We ran DFT-r2SCAN on Ge3NdV in P63/mmc and found that its shear modulus is 64.9 GPa, its Young's modulus is 158 GPa, its Poisson ratio is 0.22, its density is 7.14 g/cm³, its hydrostatic bulk modulus is 92.7 GPa and its universal anisotropy index is 0.06. When AlFe2Mo in P4/mmm is calculated with DFT-r2SCAN, the field gradient Vzz (Fe) is 0.80 ×10²¹ V/m², the field gradient's asymmetry (Fe) is 0.69, the field gradient Vzz (Mo) is 3.35 ×10²¹ V/m², the field gradient's asymmetry (Mo) is 0.30, the quadrupole coupling size (Mo) is 1.78 MHz and the highest NQR line (Mo) is 0.526 MHz. We ran r²SCAN+U on CaPuF6 in R-3m and found that its other spins edge below the valence band top is 2.11 eV and its other spins edge above the conduction band bottom is 0.98 eV. We ran DFT-r2SCAN on Al2Ga3Mg in Cmmm and found that its electrons per atom (filled shells, Ga 4s) is 1.3, its band centre from the Fermi level (filled shells, Ga 4s) is -5.77 eV, its electrons per atom (filled shells, Ga 4p) is 2.2, its band centre from the Fermi level (filled shells, Ga 4p) is -4.01 eV, its electrons per atom (filled shells, Al 3p) is 2.0 and its band centre from the Fermi level (filled shells, Al 3p) is -4.60 eV. We ran DFT-r2SCAN on GaN2Ti4 in Cmcm and found that its shear modulus is 121 GPa and its Young's modulus is 300 GPa. When a phosphorus-on-sulfur substitution (PS) in MoS2 (molybdenum disulphide) in P63/mmc (growth conditions giving the lowest defect formation energy) is calculated with r²SCAN+rVV10 with HSE06 band edges (remark: The perfect crystal gains by a distortion that a defect or a carrier set off in another calculation, so it is probably unstable at 0 K, and these numbers are for the undistorted form), the formation energy with Fermi level at valence band top (charge 0) is 1.59 eV and the formation energy with Fermi level at valence band top (charge -1) is 1.81 eV. When C24H30N8NiO12 in P-1 is calculated with DFT-HSE06, the calculated least direct gap is 0.92 eV. We ran DFT-r2SCAN on GeSn in C2/m (biaxially strained by -1.2% in the (010) plane) and found that its volume is 22.7 Å³/atom.